DFT results

- (Fe₀.₂₅Pd₀.₇₅)₂MnAl (I4/mmm), chemically disordered alloy: r2SCAN mean nearest neighbour distances (Fe–Fe) 2.96 Å, mean nearest neighbour distances (Fe–Pd) 3.07 Å, mean nearest neighbour distances (Fe–Mn) 2.59 Å, mean nearest neighbour distances (Fe–Al) 2.61 Å, mean nearest neighbour distances (Pd–Pd) 3.04 Å, mean nearest neighbour distances (Pd–Mn) 2.66 Å
- CdGe₀.₃₇₅Si₀.₆₂₅As₂ (I4̄2d), chemically disordered alloy: r²SCAN+rVV10 mean nearest neighbour distances (Ge–As) 2.43 Å, mean nearest neighbour distances (Si–As) 2.36 Å
- Y₀.₂₅In₀.₇₅TaO₄ (P2/c), chemically disordered alloy: r2SCAN mean nearest neighbour distances (Y–O) 2.26 Å, mean nearest neighbour distances (In–O) 2.18 Å
- La₃Ir₀.₆₂₅Nb₀.₃₇₅O₇ (Cmcm), chemically disordered alloy: r2SCAN mean nearest neighbour distances (Ir–O) 1.98 Å, mean nearest neighbour distances (Nb–O) 2.00 Å
- Fe₀.₅Ti₀.₅Pt₃ (Pm3̄m), chemically disordered alloy: r2SCAN mean nearest neighbour distances (Fe–Pt) 2.76 Å, mean nearest neighbour distances (Ti–Pt) 2.76 Å